DFT results

Within PET-OMat-S (machine-learned potential), La3FeAl2O9 in P4/mmm is found to have a cell volume of 168.4 Å³ and a number of atoms in the cell of 15.